Calculated properties

1. Ba6Bi2AsS in P21/c: r2SCAN+rVV10 DOS(E_F) 0.38 per eV per atom